- Bi2Ca2O7 (C2/c): r2SCAN (remark: no self-trapped carrier was found) energy gain on self-trapping of an excess electron 0.00 eV